[AM05] TiMo2Mn (F-43m, No. 216): unit cell volume = 223.4 Å³, number of formula units Z = 4
[DFT-r2SCAN] Co2TiSn (P4/mmm, No. 123): unit cell volume = 57.40 Å³, number of atoms in the cell = 4, volume per atom = 14.35 Å³
[DFT (LDA)] CaCu5-type LaCu5 (P6/mmm): unit cell volume (Z = 1) = 89.33 Å³
[DFT-PBEsol] ordered Ta0.25Nb0.75As0.25Sb0.75 (Pmm2, No. 25): unit cell volume (8 atoms) = 158.7 Å³
[DFT-HSE06] Fe3MnPtNi7 (Pmmm, No. 47): unit cell volume (Z = 1) = 144.9 Å³
[rev-vdW-DF2] Ge8S3Se4Te (Pm, No. 6): unit cell volume = 371.3 Å³, number of formula units Z = 1
[DFT-HSE06] ordered Cd0.6Hg0.4Se0.4S0.6 (Imm2, No. 44): unit cell volume (20 atoms) = 542.1 Å³, volume per atom = 27.11 Å³
[PET-MAD-S 1.6 (machine-learned potential)] Zr3TiSe4 (Fdd2, No. 43): unit cell volume = 1250 Å³, number of formula units Z = 8